When a P_O center (site 2 of 2) in Ni4CaO8 (space group R-3m, rhombohedral) (3.12% P) is calculated with DFT-r2SCAN, the total spin moment ms of the cell is 6.934 Bohr magnetons and the largest atomic spin magnetic moment is 1.681 Bohr magnetons.
We ran r²SCAN+U on NbCoBaO5 (space group C2/c, monoclinic) and found that its energy above hull (E_hull) is 96 meV per atom and its mass density is 5.31 g/cm³.
We ran DFT-r2SCAN on Ga6Pd7Mg4 (space group Im-3m, cubic) and found that its reflectivity at 450 nm is 58 %, its reflectivity at 550 nm is 67 %, its reflectivity at 633 nm is 72 % and its reflectivity at 650 nm is 72 %.
We ran DFT-HSE06 on Li3MnTaO6 (space group C2) and found that its calculated band gap Eg is 3.78 eV.
When AlYLaMg (space group F-43m, cubic) is calculated with DFT-HSE06, the wavenumber of the lowest-lying optical phonon at the Brillouin zone centre (negative if imaginary) is 141.4 cm-1.
When a S_P center in 2-manganese tetraphosphide (site 2i at 0.24 0.83 0.12) is calculated with r²SCAN with HSE06 band edges, the luminescence band width at 300 K for capture of a hole by the defect with charge 0 is 0.35 eV.
When La2Y2O (space group P4/mmm) is calculated with r²SCAN+rVV10, the optical dielectric constant (real part, 633 nm) is -8.0 and the imaginary relative permittivity (2nk) at 633 nm is 18.
When GaMgSr2 (space group P4/mmm, tetragonal) is calculated with DFT-r2SCAN, the N(EF) is 0.66 per eV per atom.
We ran r²SCAN with HSE06 band edges on a Sn_Bi center in BiLuO3 (space group C2/c, monoclinic) and found that its (−/+) level's depth below the conduction band minimum is 1.69 eV.
We ran DFT-r2SCAN on Ga2AuLa3 (space group P4/mmm, tetragonal) (remark: doubtful: two programs disagree under PBEsol) and found that its lattice parameter c is 11.78 Å.
When AlZnMg (space group Pnma, orthorhombic) is calculated with DFT-r2SCAN, the width of the energy range where the principal components of Re ε differ in sign is 0.00 eV and the mean imaginary part of the interband dielectric function from 800 to 2500 nm is 60.
We ran r²SCAN+U on Cr3SbP4O16 (space group Pm, monoclinic) and found that its electron effective mass along [100] is 3.1 m_0 and its electron m* (∥ b) is 3.8 m_0.
When AlPdAu2 (space group Cmcm, orthorhombic) is calculated with DFT-r2SCAN, the N(EF) is 0.30 per eV per atom.
When Au6Rb3CsS5 (space group P31m, trigonal) is calculated with r²SCAN+rVV10, the electric field gradient Vzz at Cs is -7.65 ×10²¹ V/m², the ηQ(Cs) is 0.00, the magnitude of the Cs quadrupole coupling constant is 0.634 MHz, the highest Cs NQR frequency is 0.136 MHz, the electric field gradient Vzz at Rb is 2.21 ×10²¹ V/m² and the ηQ(Rb) is 0.85.
We ran AM05 on Rb2SeCl4IBr (space group I4mm, tetragonal) (+0.75% shear strain between [100] and [001]) and found that its calculated minimum direct band gap is 2.050 eV.
We ran r²SCAN with HSE06 band edges on interstitial H in BaTi4O9 (space group Pmmn) and found that its zero-phonon line for hole capture in charge state 0 is 3.86 eV, its structural relaxation energy after a defect of charge 0 captures a hole is 0.79 eV, its mean phonon energy Eph for capture of a hole by the 0 charge state is 87 meV, its lower bound on the electron–phonon coupling strength (Huang–Rhys S) for hole capture at defect charge 0 is 9.1, its classical activation barrier to radiationless hole capture at a centre of charge 0 is 2.95 eV and its emission peak energy for radiative hole capture in charge state 0 is 3.06 eV.